DFT results

## RbPSe6 (space group Pca21, #29)
revPBE results
remark: it relaxed far from the starting structure
volume of the unit cell (Z = 4): 1428 Å³
volume per atom: 44.61 Å³

## Bi8Te3 (space group R-3m)
HSE06+D3 results
cell volume V (hexagonal axes, Z = 3): 1066 Å³

## Ba3PtS2 (space group I4/mmm)
r2SCAN meta-GGA results
volume of the unit cell: 395.4 Å³
number of formula units Z: 2
volume per atom: 32.95 Å³

## TaNb3Si3Ge (space group Pm, #6)
PET-MAD-S 1.6 (machine-learned potential) results
conventional cell volume: 130.8 Å³
number of formula units Z: 1

## Ti4NbN3 (space group Cmcm, #63)
r2SCAN meta-GGA results
unit cell volume (32 atoms): 372.5 Å³

## Ti2Pt2InSb (space group I-42d, #122)
vdW-DF3-opt2 results
unit-cell volume: 474.3 Å³
number of formula units Z: 4

## V6Mo (space group R-3, #148)
MACE-MPA-0 (machine-learned potential) results
unit-cell volume (hexagonal axes, Z = 3): 287.7 Å³
volume per atom: 13.70 Å³

## Mo2S3Se (space group P3m1, #156)
rVV10 results
volume of the unit cell: 114.1 Å³
number of formula units Z: 1

## YFe2Al2C (space group P4/mmm, #123)
r2SCAN meta-GGA results
unit-cell volume (6 atoms): 81.41 Å³

## LaTh2PS4 (space group P21/c, #14)
r²SCAN+rVV10 results
cell volume V (Z = 4): 756.2 Å³

## lanthanum fluoride selenide (LaSeF) (space group P63/mmc, #194)
r²SCAN+rVV10 results
unit cell volume: 125.7 Å³
number of formula units Z: 2

## CSi3 (space group Pmmn, #59)
PET-OMAD-S (machine-learned potential) results
cell volume V: 117.4 Å³
number of atoms in the cell: 8